Calculated properties

Q: What does r2SCAN meta-GGA give for Cr$_{4}$Cu$_{3}$Se$_{8}$ in Imm2?
A: The distance between the nearest copper and selenium atoms is 2.32 Å and the distance between the nearest chromium and selenium atoms is 2.51 Å.

Q: What does r2SCAN meta-GGA give for Ca2Pt6BP in Pmmn?
A: The distance between the nearest platinum and boron atoms is 2.09 Å, the distance between the nearest platinum and phosphorus atoms is 2.31 Å and the distance between the nearest calcium and platinum atoms is 2.97 Å.